DFT results

cubic In2O3, magnesium on the indium site paired with a missing oxygen atom (MgIn–VO)
functional: DFT-HSE06
(+1/+2) defect level above the top of the valence band: 0.17 eV
(+1/+2) defect level below the bottom of the conduction band: 2.43 eV

MnPt6Cu (Fm-3m, cubic)
functional: DFT-r2SCAN
unscreened free-carrier plasma energy ħω_p: 5.51 eV
minimum principal-axis bare plasma energy ħω_p,min: 5.43 eV
plasmonic FOM (−Re ε/Im ε) at 633 nm: 0.46
solar energy absorption of an opaque layer: 26 %
visible light transmittance of a 10 nm film: 17 %
mean imaginary dielectric constant ε₂ due to interband transitions at wavelengths of 800 to 2500 nm: 60

LaAcRh4 (F-43m, cubic)
functional: DFT-r2SCAN
average Bader charge of La: 1.34 e
average Bader charge of Ac: 1.48 e
average Bader charge of Rh: -0.71 e

Sc2Co3Ir (R-3m, rhombohedral)
functional: DFT-r2SCAN
total magnetic moment per atom: 0.7 Bohr magnetons per atom